Simulation summary

Mo2RuSe4 (P-1); DFT-r2SCAN; effective mass of holes in a direction inclined at 7° to [10−1] 0.57 mₑ; effective mass of holes in a direction inclined at 8° to [1−11] 1.1 mₑ; effective mass of holes in a direction inclined at 13° to [111] 3.4 mₑ
K2Rb2OAt2 (I4/mmm); r²SCAN+rVV10 shifted to the HSE06 gap; computed offset of the absorption onset above the band gap 0.20 eV; photon energy at which the direct absorption coefficient reaches 10 μm⁻¹ 4.60 eV; linear absorption coefficient (direct transitions, 589 nm) 0.50 per μm; theoretical maximum power conversion efficiency of a 0.5 μm thick solar cell from direct absorption 15.5 %
GaPd3Sr2Ge4 (P-4m2); DFT-r2SCAN; average volume per atom 20 A^3/atom
Bi4Ba8O17 (P1); HSE06 with spin–orbit coupling; thermopower of the undoped material at 900 K assuming DOS-proportional scattering 71 μV K⁻¹
Cd3B2O6(101) (P-1); DFT-r2SCAN; surface formation energy 0.7 J m⁻²
RuNiZr2Sb2 (I-42d), holes; HSE06 with spin–orbit coupling; peak relaxation-time-normalized power factor at 300 K with S at least 100 μV K⁻¹ in absolute value 11 ×10¹⁰ W/(m K² s)
TcI3Cl (C2/m); r²SCAN+rVV10; magnitude of the Tc spin magnetic moment with spin-orbit coupling 1.87 μB
cubic AgCl (100)/tetragonal GeO2 (100) junction; r²SCAN+rVV10; work of separation per unit area 0.342 J m⁻²; shortest distance across the interface 2.66 Å; interface dipole potential step ΔV -0.227 eV